DFT results

GdCuW2O8 (P-1)
functional: r²SCAN
Pugh's ratio B/G: 2.62
P-wave velocity VP: 4.77 km s⁻¹
speed of sound (transverse waves): 2.40 km s⁻¹
average sound velocity: 2.69 km s⁻¹
Debye temperature θD: 345 K
minimum lattice thermal conductivity: 0.99 W/m-K

Nb3PtC (Cmcm)
functional: r²SCAN
remark: metallic, and in good metals electrons carry most of the heat
Pugh's ratio B/G: 2.85
P-wave velocity VP: 5.69 km s⁻¹
speed of sound (transverse waves): 2.78 km s⁻¹
average sound velocity: 3.12 km s⁻¹
Debye temperature θD: 375 K
minimum lattice thermal conductivity: 1.0 W/m-K